Computed values

When HfCoB (P-62m) is calculated with DFT-LDA, the volume of the unit cell (9 atoms) is 100.4 Å³ and the volume per atom is 11.16 Å³.

We ran GGA-PBE on Na3CuI4 (R-3m) and found that its volume of the unit cell (hexagonal axes, 24 atoms) is 755.0 Å³.

We ran r²SCAN+rVV10 on In2Te3 (Imm2) and found that its volume of the unit cell is 360.4 Å³ and its number of atoms in the cell is 10.

We ran vdW-DF2 on orthorhombic PtSi (Pnma) and found that its volume of the unit cell is 137.8 Å³ and its number of atoms in the cell is 8.

When HfZr5C3N3 (P3m1) is calculated with r²SCAN, the volume of the unit cell (Z = 1) is 150.0 Å³.

When Zr2BP (Cmcm) is calculated with r²SCAN, the volume of the unit cell is 264.2 Å³ and the number of atoms in the cell is 16.

We ran r²SCAN on Pd5Cu2Ga (Pbam) and found that its volume of the unit cell is 223.2 Å³ and its number of formula units Z is 2.

When BaCaAg4Sn4 (Cmmm) is calculated with MACE-MPA-0 (machine-learned potential), the volume of the unit cell is 528.7 Å³, the number of formula units Z is 2 and the volume per atom is 26.43 Å³.

We ran optB86b-vdW on Au2In (P63/mmc) and found that its volume of the unit cell (6 atoms) is 114.7 Å³.

When BaSi2 (P6/mmm) is calculated with GGA-PBEsol, the volume of the unit cell (3 atoms) is 73.02 Å³.

When In2Se2S (R3m) is calculated with rev-vdW-DF2, the volume of the unit cell (hexagonal axes) is 396.1 Å³ and the number of formula units Z is 3.

We ran r²SCAN on Mg3ZnS2Te2 (Pmm2) and found that its volume of the unit cell is 213.7 Å³ and its number of atoms in the cell is 8.

We ran r²SCAN on CoNi5 (P4/mmm) and found that its volume of the unit cell (6 atoms) is 63.24 Å³ and its volume per atom is 10.54 Å³.

We ran r²SCAN+rVV10 on HgSiNAs (P3m1) and found that its volume of the unit cell is 74.13 Å³, its number of formula units Z is 1 and its volume per atom is 18.53 Å³.

We ran r²SCAN+rVV10 on C6H5IO (P21/c) and found that its volume of the unit cell is 582.9 Å³, its number of atoms in the cell is 52 and its volume per atom is 11.21 Å³.

When La2TiMnS6 (Fm-3m) is calculated with GGA-PBEsol, the volume of the unit cell (Z = 4) is 776.5 Å³.

We ran PET-OMat-S (machine-learned potential) on rock-salt NaBr (Fm-3m) and found that its volume of the unit cell (8 atoms) is 220.0 Å³.

When BaIr2Sb2 (I4/mmm) is calculated with MS2, the volume of the unit cell is 242.3 Å³ and the number of atoms in the cell is 10.

When BeSnP2 (Pna21) is calculated with r²SCAN+rVV10, the volume of the unit cell is 315.5 Å³ and the number of atoms in the cell is 16.

We ran GGA-PBEsol on Ni2P (Fm-3m) and found that its volume of the unit cell is 139.5 Å³ and its number of atoms in the cell is 12.

We ran r²SCAN on Hf4C2Sb (Cmcm) and found that its volume of the unit cell is 463.4 Å³ and its number of formula units Z is 4.

We ran PET-OMat-S+D3(BJ) (machine-learned potential) on CdI2-type VCl2 (remark: not the ground state) and found that its volume of the unit cell is 62.54 Å³ and its number of atoms in the cell is 3.

When gamma'-MoC (P63/mmc) is calculated with r²SCAN+SOC, the volume of the unit cell (Z = 4) is 83.33 Å³.

We ran r²SCAN on ScZr7 (Fm-3m) and found that its volume of the unit cell (32 atoms) is 748.2 Å³.

When LiNi2Sn (Fm-3m) is calculated with r²SCAN, the volume of the unit cell (Z = 4) is 209.8 Å³.

We ran r²SCAN on Y4CON2 (I4/mmm) and found that its volume of the unit cell (16 atoms) is 239.0 Å³.

We ran r²SCAN on Cd2Si (Fm-3m) and found that its volume of the unit cell is 264.8 Å³ and its number of atoms in the cell is 12.

When Nb3SiTe6 (Pnma) is calculated with r²SCAN+rVV10, the volume of the unit cell (40 atoms) is 1046 Å³.

When Pb4SSe2Te (Cmme) is calculated with GFN1-xTB (tight binding), the volume of the unit cell (32 atoms) is 846.0 Å³.

We ran r²SCAN+rVV10 on Zr6RuBr15 (Im-3m) and found that its volume of the unit cell (44 atoms) is 1244 Å³ and its volume per atom is 28.27 Å³.

When Sr3NiN2O (P4/mmm) is calculated with GGA-PBEsol (remark: not the ground state), the volume of the unit cell (Z = 1) is 122.3 Å³.

We ran PET-OMat-S (machine-learned potential) on WTaPd4 (P4/mmm) and found that its volume of the unit cell is 94.33 Å³ and its number of formula units Z is 1.